[AM05] Zr4SnPN2 in P-6m2: unit cell volume = 126.7 Å³, number of atoms in the cell = 8
[GGA-PBEsol] Fe7Ni3 in C2/m: cell volume = 215.7 Å³, number of formula units Z = 2, volume per atom = 10.79 Å³
[HSE] NaSnP in R3m: unit cell volume (hexagonal axes, 9 atoms) = 233.6 Å³
[PET-OMAD-S (machine-learned potential)] HfTiC2 in P4/mmm: conventional cell volume = 44.71 Å³, number of formula units Z = 1
[GGA-PBE] ZrTiSi4 in F222: unit cell volume = 371.8 Å³, number of formula units Z = 4
[PET-OMat (a learned potential that was trained on PBE), at its own relaxed structure and not DFT's] fluorite-type lanthanum dihydride in Fm-3m: unit-cell volume (Z = 4) = 180.6 Å³, volume per atom = 15.05 Å³
[r²SCAN] Er3Zn4Si4 in P-3m1: unit cell volume (Z = 1) = 207.8 Å³
[PET-OMAD-S (machine-learned potential)] NaCu4Sb2 in R-3m: volume of the unit cell (hexagonal axes) = 388.6 Å³, number of formula units Z = 3
[r²SCAN] ZrO2 (zirconia) in Pnma: unit cell volume (Z = 4) = 141.8 Å³, volume per atom = 11.82 Å³
[GGA-PBEsol] hexagonal NiSe in P63/mmc: unit cell volume (4 atoms) = 58.93 Å³
[r²SCAN] Sr4Ta2O9 in P-3c1: unit cell volume = 458.1 Å³, number of atoms in the cell = 30
[r²SCAN] TbHfNi2Sb2 in P-4m2: conventional cell volume = 119.0 Å³, number of atoms in the cell = 6